We ran WC on BaSrCdLaTe4 (Imma, no. 74) (Imma ordering, 100% unlike pairs) (remark: doubtful: it includes the strain energy of another functional's geometry) and found that its configurational energy (P2/m ordering taken as zero) is 10.32 meV per atom.